Computed values

We ran PBE+U on Rb2MnO3 [C2/c] and found that its volume is 18.4 Å³/atom.
When BaCd2Bi2 [I4/mmm] is calculated with r2SCAN+rVV10, the net magnetic moment is 0.00 μB/atom.
We ran r2SCAN on SnS, doped with 10^17.3 cm⁻³ Na, grown at 600 °C with anion share 1 and found that its log10 of the holes per cm³ is 20.24, its log10 of the compensating charge per cm³ is 14.18 and its supersaturation is -0.706 eV.
We ran r2SCAN+U+rVV10 on manganese oxyhydroxide [Cmc21] and found that its largest atomic moment is 3.32 μB, its magnetisation is 0.00 T and its lead of parallel spins over the best other order is -69 meV per magnetic atom.